Crystal; Space group; Functional; Result
GeSi3; P-4m2, #115; PET-MAD-S 1.6 (machine-learned potential); "volume of the conventional unit cell 83.04 Å³; number of formula units Z 1"
Pt8Si; Cmmm; r2SCAN meta-GGA; volume of the conventional unit cell (18 atoms) 277.0 Å³
ordered Ga0.75Al0.25N; P-43m, #215; PET-OMat-S (machine-learned potential); volume of the conventional unit cell (8 atoms) 91.75 Å³
Ag2TeS; Cm; r2SCAN+rVV10; "volume of the conventional unit cell 186.5 Å³; number of formula units Z 2; volume per atom 23.31 Å³"